DFT results

When Ta5LaN4 [P63/mmc] is calculated with r²SCAN, the density ρ is 13.77 g/cm^3, the ΔE vs. competing phases is 221 meV atom⁻¹, the cohesion energy is 7.29 eV/atom and the N(E_F) is 0.29 per eV per atom.